First-principles data

We ran PET-OMat-S (machine-learned potential) on WCr2 (P63/mmc) (remark: without LO-TO splitting) and found that its ω_max(Γ) is 380 cm⁻¹.

When O21Ru6Sr7 (R3) is calculated with r²SCAN (remark: has imaginary modes; without LO-TO splitting), the ω_max(Γ) is 784 cm⁻¹.

We ran r²SCAN on AlInN4Sc2 (P3m1) (under 12 GPa pressure) (remark: without LO-TO splitting) and found that its ω_max(Γ) is 791 cm⁻¹.

We ran r²SCAN on GaIn5S8 (I-4) (+2% uniaxial strain parallel to [110]) (remark: without LO-TO splitting) and found that its ω_max(Γ) is 322 cm⁻¹.

When AuGaO2 (P6_3/mmc) is calculated with r²SCAN (remark: without LO-TO splitting), the ω_max(Γ) is 711 cm⁻¹.

We ran HISS on B2 GaRh (Pm-3m) (remark: without LO-TO splitting) and found that its ω_max(Γ) is 194 cm⁻¹.

We ran PBEsol on Cu2GaInTe4 (I-42m) (remark: without LO-TO splitting) and found that its ω_max(Γ) is 213 cm⁻¹.

We ran r²SCAN on Cu3NbSe2S2 (Cmm2) (remark: without LO-TO splitting) and found that its ω_max(Γ) is 423 cm⁻¹.

We ran PBEsol on BiKSTe (R3m) (remark: without LO-TO splitting) and found that its ω_max(Γ) is 205 cm⁻¹.

We ran PBEsol on B2PSb (R3m) (remark: without LO-TO splitting) and found that its ω_max(Γ) is 764 cm⁻¹.

When O6Se2Sn (P2_1/c) (biaxially strained by +2.4% in the (100) plane, cell otherwise fixed) is calculated with HSE06 (remark: without LO-TO splitting), the ω_max(Γ) is 908 cm⁻¹.

We ran r²SCAN on Sr2Bi2O7 (Imma) (remark: without LO-TO splitting) and found that its ω_max(Γ) is 681 cm⁻¹.